DFT results

Formula  Space group  Case  Functional  Remark  Result
CaSi2O5  P-1, #2  oxygen vacancy, Wyck. 2i, x/a = 0.07, y/b = 0.2, z/c = 0.39  r2SCAN with HSE06 band edges  -  number of singly occupied orbitals in the +2 charge state 0.00; number of singly occupied orbitals in the 0 charge state 0.00; number of singly occupied orbitals in the -1 charge state 1; number of singly occupied orbitals in the -2 charge state 0.00
Bi25GaO39  P1, #1  nitrogen dopant on an oxygen site, Wyck. 1a, frac. coords. 0.32 0.53 0.42  r2SCAN with HSE06 band edges  -  number of singly occupied orbitals in the +1 charge state 0.00; number of singly occupied orbitals in the 0 charge state 1; number of singly occupied orbitals in the -1 charge state 0.00
Cs5BiMo4O16  C2/c, #15  bismuth antisite on the cesium site, site multiplicity 4, Wyckoff letter e, coordinates 0 0.06 0.25  r2SCAN with HSE06 band edges  further charges may be stable  number of singly occupied orbitals in the +4 charge state 0.00; number of singly occupied orbitals in the +2 charge state 0.00; number of singly occupied orbitals in the +1 charge state 1; number of singly occupied orbitals in the 0 charge state 0.00
hexagonal perovskite Ba5Ta4O15  -  tungsten dopant on a tantalum site, 2c lattice site at (0, 0, 0.31) in reduced coordinates  r2SCAN with HSE06 band edges  further charges may be stable  number of singly occupied orbitals in the +1 charge state 0.00; number of singly occupied orbitals in the 0 charge state 1
PKU-5 (Al4B6O15)  -  interstitial Al  r2SCAN with HSE06 band edges  further charges may be stable  number of singly occupied orbitals in the +3 charge state 0.00; number of singly occupied orbitals in the +1 charge state 0.00; number of singly occupied orbitals in the -1 charge state 0.00; number of singly occupied orbitals in the -2 charge state 1; number of singly occupied orbitals in the -3 charge state 0.00
Na4MgTeO6  C2  Na on Mg's site  r2SCAN with HSE06 band edges  further charges may be stable  number of singly occupied orbitals in the 0 charge state 1; number of singly occupied orbitals in the -1 charge state 0.00
Cd2BeO3  Cmc21, #36  vanadium dopant on a cadmium site  r2SCAN with HSE06 band edges  further charges may be stable  number of singly occupied orbitals in the +3 charge state 0.00; number of singly occupied orbitals in the +2 charge state 1
Ca11Al14O32  C2, #5  lanthanum dopant on a calcium site, 4c lattice site at (0.13, 0.36, 0.39) in reduced coordinates  r2SCAN with HSE06 band edges  further charges may be stable  number of singly occupied orbitals in the +1 charge state 0.00; number of singly occupied orbitals in the 0 charge state 1
InSe3  P1, #1  arsenic dopant on a selenium site, Wyck. 1a, frac. coords. 0.98 0.73 0.35  r2SCAN+rVV10 with HSE06 band edges  further charges may be stable  number of singly occupied orbitals in the 0 charge state 1; number of singly occupied orbitals in the -1 charge state 0.00
Mg3TeSe2  Cc, #9  selenium vacancy, Wyck. 4a, frac. coords. 0.39 0.25 0.63  r2SCAN+rVV10 with HSE06 band edges  further charges may be stable  number of singly occupied orbitals in the +2 charge state 0.00; number of singly occupied orbitals in the 0 charge state 0.00; number of singly occupied orbitals in the -1 charge state 1
brannerite-type CdV2O6  C2/m, #12  oxygen vacancy, Wyck. 4i, x/a = 0.33, y/b = 0, z/c = 0.87  r2SCAN with HSE06 band edges  further charges may be stable  number of singly occupied orbitals in the +2 charge state 0.00; number of singly occupied orbitals in the +1 charge state 1
Al2(CN2)3  R-3c, #167  phosphorus dopant on a nitrogen site  r2SCAN with HSE06 band edges  further charges may be stable  number of singly occupied orbitals in the +4 charge state 0.00; number of singly occupied orbitals in the +2 charge state 0.00; number of singly occupied orbitals in the +1 charge state 1; number of singly occupied orbitals in the 0 charge state 0.00
Ba2SrWO6  R-3  N on O's site  r2SCAN with HSE06 band edges  -  number of singly occupied orbitals in the +3 charge state 0.00; number of singly occupied orbitals in the +2 charge state 1; number of singly occupied orbitals in the +1 charge state 0.00; number of singly occupied orbitals in the -1 charge state 0.00
ordered W0.5Mo0.5Se2  Cmm2, #35  rhenium dopant on a molybdenum site  r2SCAN+rVV10 with HSE06 band edges  -  number of singly occupied orbitals in the +1 charge state 0.00; number of singly occupied orbitals in the 0 charge state 1
SrCa(CO3)2  Pmc21, #26  nitrogen dopant on an oxygen site, 4c lattice site at (0.21, 0.49, 0.04) in reduced coordinates  r2SCAN with HSE06 band edges  further charges may be stable  number of singly occupied orbitals in the 0 charge state 1; number of singly occupied orbitals in the -1 charge state 0.00
IrPS  P213  F on S's site  r2SCAN with HSE06 band edges  -  number of singly occupied orbitals in the +1 charge state 0.00; number of singly occupied orbitals in the 0 charge state 1; number of singly occupied orbitals in the -1 charge state 0.00
Ag6SiO4(SeO4)  I41/amd, #141  chromium dopant on a silver site, 16f site at (0.2, 0, 0)  r2SCAN with HSE06 band edges  further charges may be stable  number of singly occupied orbitals in the +1 charge state 4
ferroelectric LiNbO3  R3c  Cr on Li's site  r2SCAN with HSE06 band edges  further charges may be stable  number of singly occupied orbitals in the +5 charge state 0.00; number of singly occupied orbitals in the +4 charge state 1; number of singly occupied orbitals in the +3 charge state 2; number of singly occupied orbitals in the +2 charge state 3; number of singly occupied orbitals in the +1 charge state 2
Ag2ZnSiS4  Pc  N on S's site, site 2a at 0.61 0.13 0.01  r2SCAN with HSE06 band edges  further charges may be stable  number of singly occupied orbitals in the +2 charge state 1; number of singly occupied orbitals in the -1 charge state 0.00
Ca3Al2Si3O12  Ia-3d  Ca vacancy  r2SCAN with HSE06 band edges  further charges may be stable  number of singly occupied orbitals in the -1 charge state 1; number of singly occupied orbitals in the -2 charge state 0.00
Rb6InP3S14  C2/c, #15  bromine dopant on a sulfur site, 8f site at (0.07, 0.05, 0.35)  r2SCAN+rVV10 with HSE06 band edges  -  number of singly occupied orbitals in the +1 charge state 0.00; number of singly occupied orbitals in the 0 charge state 1; number of singly occupied orbitals in the -1 charge state 0.00
Ca2Ta2O7  C2/m, #12  nitrogen dopant on an oxygen site, 2c lattice site at (0, 0, 0.5) in reduced coordinates  r2SCAN with HSE06 band edges  further charges may be stable  number of singly occupied orbitals in the +3 charge state 0.00; number of singly occupied orbitals in the +2 charge state 1; number of singly occupied orbitals in the 0 charge state 1; number of singly occupied orbitals in the -1 charge state 0.00
ZnAlPSe  R3m, #160  magnesium dopant on an aluminum site  r2SCAN with HSE06 band edges  further charges may be stable  number of singly occupied orbitals in the 0 charge state 1; number of singly occupied orbitals in the -1 charge state 0.00
CuPt-ordered Ga0.5Al0.5As  -  manganese dopant on a gallium site  r2SCAN with HSE06 band edges  further charges may be stable  number of singly occupied orbitals in the 0 charge state 4; number of singly occupied orbitals in the -1 charge state 5
Cu2HfSe3  C2/m  Hf vacancy  r2SCAN with HSE06 band edges  further charges may be stable  number of singly occupied orbitals in the 0 charge state 0.00; number of singly occupied orbitals in the -1 charge state 1; number of singly occupied orbitals in the -2 charge state 0.00; number of singly occupied orbitals in the -3 charge state 1
I-Cu2WS4  -  native sulfur interstitial  r2SCAN+rVV10 with HSE06 band edges  -  number of singly occupied orbitals in the +1 charge state 1; number of singly occupied orbitals in the 0 charge state 0.00; number of singly occupied orbitals in the -1 charge state 1
GaSb  -  antimony vacancy  r2SCAN+rVV10 with HSE06 band edges  further charges may be stable  number of singly occupied orbitals in the +1 charge state 0.00; number of singly occupied orbitals in the -1 charge state 0.00; number of singly occupied orbitals in the -2 charge state 1; number of singly occupied orbitals in the -3 charge state 0.00
chalcopyrite CuAlTe2  -  tellurium vacancy  r2SCAN+rVV10 with HSE06 band edges  further charges may be stable  number of singly occupied orbitals in the +2 charge state 0.00; number of singly occupied orbitals in the 0 charge state 0.00; number of singly occupied orbitals in the -1 charge state 1; number of singly occupied orbitals in the -2 charge state 0.00
CaGeO3  I41/a  Al on Ge's site, site 8d at 0 0 0.5  r2SCAN with HSE06 band edges  further charges may be stable  number of singly occupied orbitals in the 0 charge state 1; number of singly occupied orbitals in the -1 charge state 0.00
RbSbS2  P-1, #2  nitrogen dopant on a sulfur site, Wyck. 2i, x/a = 0.29, y/b = 0.38, z/c = 0.62  r2SCAN+rVV10 with HSE06 band edges  -  number of singly occupied orbitals in the +2 charge state 1; number of singly occupied orbitals in the +1 charge state 0.00; number of singly occupied orbitals in the 0 charge state 1; number of singly occupied orbitals in the -1 charge state 0.00
AgCd2GaSe4  I-42m  N on Se's site  r2SCAN+rVV10 with HSE06 band edges  further charges may be stable  number of singly occupied orbitals in the 0 charge state 1; number of singly occupied orbitals in the -1 charge state 0.00
kesterite Cu2ZnSnSe4  -  tin vacancy  r2SCAN with HSE06 band edges  -  number of singly occupied orbitals in the -2 charge state 2; number of singly occupied orbitals in the -3 charge state 1